PBEsol gives NaGaSe₂ [R3̄m, #166] an entropy S at T = 298.15 K of 151.56 J/(mol K).

r2SCAN predicts that Hf2N2S [P-3m1] has an entropy S at T = 298.15 K of 108.35 J/(mol K).

PET-OMAD-S (machine-learned potential) gives CaMg₂SbAs [P3m1, #156] an entropy S at T = 298.15 K of 169.20 J/(mol K).

PET-OMAD-S (machine-learned potential) predicts that Sc₂InN₃ [P3̄m1, #164] has an entropy S at T = 298.15 K of 111.96 J/(mol K).